* Ba2SnSb2 [Cmc21, no. 36], at 300 K: r2SCAN+rVV10 lattice thermal conductivity along the a axis within a single 100 nm grain 1.3 W/(m·K), κL ∥ b (within one 100 nm grain) 0.61 W/(m·K), κL along c in a single 100 nm grain 0.67 W/(m·K)
* Ga2SeS [P-3m1], at 600 K: r2SCAN+rVV10 lattice thermal conductivity along the a axis within a single 100 nm grain 7.8 W/(m·K), κL ∥ b (within one 100 nm grain) 7.8 W/(m·K), κL along c in a single 100 nm grain 0.48 W/(m·K)
* MgInGaS4 [I-4, no. 82], at 300 K: r²SCAN lattice thermal conductivity along the a axis within a single 100 nm grain 4.0 W/(m·K), κL ∥ b (within one 100 nm grain) 4.0 W/(m·K), κL along c in a single 100 nm grain 4.4 W/(m·K)
* Sr2TiO(PO4)2 [Cc], at 600 K: r²SCAN lattice thermal conductivity along the a axis within a single 100 nm grain 1.7 W/(m·K), κL ∥ b (within one 100 nm grain) 1.2 W/(m·K), κL along c in a single 100 nm grain 1.5 W/(m·K)